1. CaZnAlSbO6 (P42/n), (001) surface: DFT (r2SCAN) surface energy γ 1.57 J/m2
2. Zr₂TiNi₂Pd₂As₄ (Pm), holes: HSE06 + SOC Seebeck coefficient S at T = 900 K and doping concentration 1e+18 cm⁻³ -2 μV/K, Seebeck coefficient S at T = 900 K and doping concentration 1e+19 cm⁻³ -1 μV/K, Seebeck coefficient S at T = 900 K and doping concentration 1e+20 cm⁻³ 6 μV/K, Seebeck coefficient S at T = 900 K and doping concentration 1e+21 cm⁻³ 40 μV/K